DFT results

BiCdSrNa (F-43m) by r²SCAN (remark: without LO-TO splitting) => highest phonon wavenumber at q = 0 (without LO–TO splitting) 131 cm-1